DFT results

[r2SCAN+rVV10] vacancy-ordered double perovskite Rb2TiBr6: principal component of the electric field gradient at the rubidium site = 0.00 ×10²¹ V/m², principal component of the electric field gradient at the titanium site = 0.00 ×10²¹ V/m², principal component of the electric field gradient at the bromine site = 17.5 ×10²¹ V/m², asymmetry parameter of the electric field gradient at Br = 0.00, magnitude of e²qQ/h at the Br site = 131 MHz, frequency of the uppermost Br NQR line = 65.3 MHz
[r2SCAN+rVV10] Bi2 La1 Li2 Na1 (C2/m), neutral Na vacancy defect, 24-atom supercell, referenced to the pure elements (remark: doubtful: it includes the strain energy of another functional's geometry): formation energy = 1.19 eV
[HSE06] N8 Si6 Sr1 (Imm2), Si vacancy defect, 4d site at (0, 0.37, 0.49): (3−/4−) level relative to the valence band maximum = 4.00 eV, (3−/4−) level's depth below the conduction band minimum = 0.46 eV
[r2SCAN+rVV10] Br6 Hg1 K2 Pb1 (R3): volume per atom = 34.7 Å³/atom
[r2SCAN] C1 In1 Ir1 La2 (P4/mmm): average Bader charge of La = 1.49 e, average Bader charge of Ir = -0.72 e, average Bader charge of In = -0.98 e, average Bader charge of C = -1.27 e
[HSE06] S1 Te4 Zn5 (I-4): calculated energy gap = 2.37 eV
[r2SCAN with HSE06 band edges] ScGeSbO6 (P42nm), Sb vacancy, in the growth that favours it most: formation energy E_f of the defect with charge +3 for a Fermi level at the top of the valence band = 5.99 eV, formation energy E_f of the defect with charge +2 for a Fermi level at the top of the valence band = 6.52 eV, formation energy E_f of the defect with charge 0 for a Fermi level at the top of the valence band = 8.78 eV, formation energy E_f of the defect with charge -1 for a Fermi level at the top of the valence band = 10.26 eV, formation energy E_f of the defect with charge -2 for a Fermi level at the top of the valence band = 12.37 eV, formation energy E_f of the defect with charge -4 for a Fermi level at the top of the valence band = 16.75 eV
[r2SCAN] F1 Mn1 Mo1 Na1 O4 (C2/c): volume per atom = 14.0 Å³/atom
[r2SCAN+rVV10] In2 Se1 (P-3m1): compression modulus = 36 GPa
[r2SCAN with spin–orbit coupling] Cs3 H5 Pd1 (P4/mbm), mobile holes (h⁺): thermoelectric power (TEP) at 900 K with doping of 1e+18 per cubic centimetre = 611 μV/K, thermoelectric power (TEP) at 900 K with doping of 1e+19 per cubic centimetre = 414 μV/K, thermoelectric power (TEP) at 900 K with doping of 1e+20 per cubic centimetre = 224 μV/K, thermoelectric power (TEP) at 900 K with doping of 1e+21 per cubic centimetre = 76 μV/K
[r2SCAN+rVV10] Ba2 La4 O2 Sb3 (I4/mmm): plasma frequency = 2.38 eV, square root of the mean-square Fermi velocity = 4.44 ×10⁵ m/s, figure of merit ρ0λ = 43.2 ×10⁻¹⁶ Ω m², smallest intraband plasma frequency = 0.29 eV, max. plasma freq. = 2.91 eV, resistivity–mean free path product along the best axis = 29.0 ×10⁻¹⁶ Ω m²
[r2SCAN] Ag2 Pd3 Y3 (P6_3/mcm): avg. Bader vol. (Y) = 17.2 Å3, avg. Bader vol. (Pd) = 27.0 Å3, avg. Bader vol. (Ag) = 19.7 Å3
[r2SCAN] Al1 Co1 Fe1 Ge1 (P4mm): total magnetic moment per atom = 0.09 μB/atom
[r2SCAN] Cu3 Er3 Sb4 (I-43d) (remark: without LO-TO splitting): ω_max(Γ) = 214 cm⁻¹
[PBEsol] Rh1 Te2 Ti6 (P-62m): minimum optical phonon frequency ω_min at the Γ point (imaginary modes negative) = 104.2 cm⁻¹, phonon contribution to the basal-plane electrical resistivity at 300 K = 203.7 uOhm cm, phonon resistivity ρph parallel to c at T = 300 K = 35.93 uOhm cm, total EPC strength λ = 0.552, conduction-electron mean free path at 300 K = 2.244 nm
[r2SCAN] Cu2 Ni1 Pd2 (C2/m): Ni 3d PDOS per atom integrated over occupied states = 8.8, normalized first moment of the occupied Ni 3d projected density of states about EF = -1.76 eV, Pd 4d PDOS per atom integrated over occupied states = 9.4, normalized first moment of the occupied Pd 4d projected density of states about EF = -3.02 eV, Cu 3d PDOS per atom integrated over occupied states = 9.8, normalized first moment of the occupied Cu 3d projected density of states about EF = -2.46 eV